[MEAM (force field)] CrCo4 (space group I4/m, tetragonal): V/N = 11.1 A^3/atom
[r2SCAN] NaRhUS3 (space group Cmcm, orthorhombic): heat of formation = -1.31 eV/atom
[r2SCAN+U] PrCrTeO6 (space group P-31c, trigonal), at 600 K: phonon frequency at which cumulative κ_lat reaches 50% of the total = 75 cm⁻¹, phonon frequency at which cumulative κ_lat reaches 90% of the total = 318 cm⁻¹
[r2SCAN] ordered BaMg0.8Zn0.2 (space group P4/mmm, tetragonal): PDOS(E_F) of barium 5d orbitals per eV per atom of Ba = 1.00, PDOS(E_F) of zinc 3d orbitals per eV per atom of Zn = 0.005
[r2SCAN] Ti9SnO20 (space group C2/m): shear modulus = 102 GPa, Young's modulus = 262 GPa, ν = 0.28, mass density = 4.54 g/cm3, bulk modulus B = 195 GPa, universal elastic anisotropy (A_U) = 1.1
[r2SCAN with HSE06 band edges] Sr2YSbO6 (space group P2_1/c, monoclinic), strontium vacancy, in the growth that favours it most: ΔH_f (E_F = E_VBM + E_g/2) = 0.71 eV
[r2SCAN] Y6P2Se3S (space group C2/m, monoclinic): band center ε_3p − E_F of occupied S states = -5.55 eV
[r2SCAN] AgVS2 (space group C2/m, monoclinic): E_hull = 13 meV/atom, cohesive energy per atom = 4.17 eV/atom, mass density = 5.04 g/cm3
[r2SCAN+rVV10] KHCl2 (space group I4/mcm): heat of formation = -1.48 eV/atom
[r2SCAN] LaCo4Ge2 (space group P4_2/mnm, tetragonal): ρλ along the worst axis = 26.3 ×10⁻¹⁶ Ω m², transport spin polarization P_t = 61 %
[r2SCAN with HSE06 band edges] Sc2S3 (space group C2/m, monoclinic), zirconium dopant on a scandium site, site 4g at 0 0.33 0, in the growth that favours it most: ΔH_f (E_F = E_VBM + E_g/2) = -0.65 eV
[r2SCAN] Cu2InAlSeS3 (space group P1, triclinic): energy separation between the two highest valence bands = 0.03 eV